C11H10Cl2N4OZn (space group Fdd2) was studied in r²SCAN+rVV10 (remark: without LO-TO splitting), where its ω_max(Γ) equals 3403 1/cm.